formula	space group	method	result
U3O7F	Amm2	r2SCAN+U	unsigned on-site spin magnetic moment (U, w/ SOC) 0.81 μB
Cs2Ag2VTe4	C222	r2SCAN+rVV10	unsigned on-site spin magnetic moment (V, w/ SOC) 1.40 μB; net μ_spin (SOC) 1.02 μB per formula unit
RbSnMoF6	Imma	r2SCAN+U	unsigned on-site spin magnetic moment (Mo, w/ SOC) 1.72 μB
Cs3Ag2HgF9	P-3m1	r²SCAN	unsigned on-site spin magnetic moment (Ag, w/ SOC) 0.39 μB